Calculations on C14H19NO2 [P21] with r2SCAN+rVV10 yield an electrons per atom (filled shells, C 2p) of 2.9, a band centre from the valence band top (filled shells, C 2p) of -4.55 eV, an electrons per atom (filled shells, H 1s) of 0.7, a band centre from the valence band top (filled shells, H 1s) of -4.77 eV, an electrons per atom (filled shells, O 2p) of 4.6 and a band centre from the valence band top (filled shells, O 2p) of -2.66 eV.